First-principles data

SnMnI<sub>4</sub> [C2/m] by HSE06 -> computed lowest direct bandgap 2.64 eV, computed E<sub>g</sub> (with SOC) 2.50 eV